Computed values

## orthorhombic YIn<sub>11</sub>N<sub>12</sub> [Pmc2<sub>1</sub>, #26]
r²SCAN+rVV10 results
r2SCAN-BTE κ<sub>l</sub> ∥ a at room temperature: 37.19 W m⁻¹ K⁻¹
κ<sub>ph</sub>(300 K) parallel to b from the Peierls–Boltzmann equation at the r²SCAN level: 52.29 W m⁻¹ K⁻¹
lattice thermal conductivity κ<sub>L</sub> in the c direction at room temperature from the phonon BTE with the r2SCAN functional: 61.84 W m⁻¹ K⁻¹
r2SCAN BTE mean free path Λ<sub>50</sub> at 50% thermal conductivity accumulation at room temperature: 129.8 nm
r2SCAN-BTE orientationally averaged lattice thermal conductivity at room temperature in the isotopically pure limit: 51.64 W m⁻¹ K⁻¹
four-phonon scattering fraction for heat-carrying modes at room temperature from the Boltzmann transport equation with r2SCAN: 7.0 %

## Fe3AuN (iron gold nitride) [Pm-3m]
r²SCAN results
net spin moment: 1.63 μB per atom

## C30H28S2 [P-1]
r²SCAN+rVV10 results
conduction-band effective mass: 8.60 m_0

## orthorhombic Rb<sub>2</sub>Cu<sub>2</sub>SSe [Amm2, #38]
r²SCAN+D3(BJ)-ATM results
lowest zone-center optical phonon frequency (negative if imaginary): 30.83 cm-1
average electronic part of the relative permittivity: 4.114
orientationally averaged refractive index in the long-wavelength limit: 2.028

## monoclinic RbUPuO<sub>6</sub> [C2/m, #12]
r²SCAN results
conduction-band effective mass: 31.00 m_0

## rhombohedral Ag<sub>2</sub>Al<sub>5</sub> [R-3m, #166]
r²SCAN results
electron-phonon coupling strength: 0.42
share of the total EPC constant due to the three lowest-frequency phonon branches: 19 %
superconducting transition temperature: 0.49 K
superconducting critical temperature T<sub>c</sub> (anisotropic calculation): 0.57 K
McMillan superconducting critical temperature: 0.61 K
Tc (Allen-Dynes): 0.62 K

## a-SiO<sub>2</sub>/largely crystalline HfO<sub>2</sub> stack with a dipole layer of 75% W/25% Nb oxide
r²SCAN with HSE06's opening results
remark: a learned potential made the glass
computed E<sub>g</sub>(slab): 3.826 eV

## monoclinic V<sub>2</sub>OBr<sub>3</sub> [P2<sub>1</sub>/m, #11]
r²SCAN+U+rVV10 results
paramagnetic Curie temperature θ<sub>p</sub>: -353 K

## orthorhombic TiZnSn [Amm2, #38]
r²SCAN results
mean atomic volume: 17.7 Å³ per atom

## tetragonal Ni<sub>6</sub>AlS<sub>2</sub> [I4mm, #107]
PET-OMat-S (machine-learned potential) results
bulk modulus K: 142 GPa

## tetragonal MgNb<sub>4</sub>Rh<sub>5</sub> [P4/mmm, #123]
r²SCAN results
C11: 308 GPa
C12: 132 GPa
C13: 158 GPa
C33: 288 GPa
C44: 96.3 GPa
C66: 42.6 GPa

## LaAgOTe [P4/nmm], self-trapped hole
r²SCAN results
remark: no self-trapped carrier was found
stabilisation energy of the self-trapped state: 0.00 eV